Calculated properties

DFT (r2SCAN) run on Zr3Pd2Zn9 [Immm] finished: free-carrier plasma frequency = 2.97 eV, Fermi velocity vF (rms) = 4.02 ×10⁵ m/s, interconnect figure of merit ρλ = 24.1 ×10⁻¹⁶ Ω m², smallest principal plasma frequency = 2.50 eV, maximum plasma frequency = 3.55 eV, product of resistivity and electron mean free path along the most favourable axis = 18.1 ×10⁻¹⁶ Ω m²